DFT results

Within DFT-r2SCAN, BaAgMnSe3 (P21/m) is found to have a mean Bader basin volume (Ag) of 18.9 Å³, a mean Bader basin volume (Ba) of 26.9 Å³, a mean Bader basin volume (Mn) of 12.2 Å³ and a mean Bader basin volume (Se) of 30.5 Å³. Within DFT-r2SCAN, CeAg2S3 (Cmmm) is found to have a mean Bader basin volume (Ag) of 20.5 Å³, a mean Bader basin volume (Ce) of 18.6 Å³ and a mean Bader basin volume (S) of 26.1 Å³. trigonal lutetium(III) hydride was studied in DFT-r2SCAN, where its mean Bader basin volume (Lu) equals 12.8 Å³ and its mean Bader basin volume (H) equals 7.2 Å³. Within DFT-r2SCAN, MgNb3Ir4 (P4/mmm) is found to have a mean Bader basin volume (Mg) of 5.0 Å³, a mean Bader basin volume (Nb) of 12.5 Å³ and a mean Bader basin volume (Ir) of 20.8 Å³. Cu2MgSe2 (R-3m) was studied in DFT-r2SCAN, where its mean Bader basin volume (Cu) equals 13.6 Å³, its mean Bader basin volume (Mg) equals 6.0 Å³ and its mean Bader basin volume (Se) equals 28.4 Å³. HfTi2Ta (P4/mmm) was studied in DFT-r2SCAN, where its mean Bader basin volume (Hf) equals 23.0 Å³, its mean Bader basin volume (Ti) equals 13.8 Å³ and its mean Bader basin volume (Ta) equals 25.3 Å³. Within DFT-r2SCAN, Sr2Zn6Sn3 (P-62m) is found to have a mean Bader basin volume (Sr) of 20.2 Å³, a mean Bader basin volume (Zn) of 19.7 Å³ and a mean Bader basin volume (Sn) of 31.5 Å³. Mg6TiO8 (Fm-3m) was studied in DFT-r2SCAN, where its mean Bader basin volume (Mg) equals 4.6 Å³, its mean Bader basin volume (Ti) equals 6.4 Å³ and its mean Bader basin volume (O) equals 14.5 Å³. HfNbSb (Pnma) was studied in DFT-r2SCAN, where its mean Bader basin volume (Hf) equals 16.7 Å³, its mean Bader basin volume (Nb) equals 18.5 Å³ and its mean Bader basin volume (Sb) equals 26.6 Å³. K2Fe(SO4)2·6H2O (P21/c) was studied in r2SCAN+U, where its mean Bader basin volume (K) equals 20.9 Å³, its mean Bader basin volume (Fe) equals 9.9 Å³, its mean Bader basin volume (H) equals 1.7 Å³, its mean Bader basin volume (S) equals 3.6 Å³ and its mean Bader basin volume (O) equals 17.6 Å³. Within r2SCAN+U, Mg30MnCrO32 (P4/mmm) is found to have a mean Bader basin volume (Mg) of 4.5 Å³, a mean Bader basin volume (Mn) of 9.1 Å³, a mean Bader basin volume (Cr) of 9.2 Å³ and a mean Bader basin volume (O) of 14.0 Å³. Within r2SCAN+rVV10, C12H9AgN4O3 (P-1) is found to have a mean Bader basin volume (Ag) of 20.5 Å³, a mean Bader basin volume (C) of 9.8 Å³, a mean Bader basin volume (O) of 15.3 Å³, a mean Bader basin volume (N) of 11.4 Å³ and a mean Bader basin volume (H) of 5.7 Å³. CrMnIrGe (F-43m) was studied in DFT-r2SCAN, where its mean Bader basin volume (Cr) equals 10.9 Å³, its mean Bader basin volume (Mn) equals 10.4 Å³, its mean Bader basin volume (Ir) equals 19.7 Å³ and its mean Bader basin volume (Ge) equals 13.8 Å³. CrCoIr6 (P-6m2) was studied in DFT-r2SCAN, where its mean Bader basin volume (Cr) equals 8.7 Å³, its mean Bader basin volume (Co) equals 9.2 Å³ and its mean Bader basin volume (Ir) equals 15.2 Å³. Within DFT-r2SCAN, Na3AcO3 (Pm-3m) is found to have a mean Bader basin volume (Na) of 11.2 Å³, a mean Bader basin volume (Ac) of 22.2 Å³ and a mean Bader basin volume (O) of 22.4 Å³. C3H8BrNPd (P21/c) was studied in r2SCAN+rVV10, where its mean Bader basin volume (N) equals 15.3 Å³, its mean Bader basin volume (H) equals 5.3 Å³, its mean Bader basin volume (Pd) equals 21.0 Å³, its mean Bader basin volume (C) equals 10.9 Å³ and its mean Bader basin volume (Br) equals 37.4 Å³.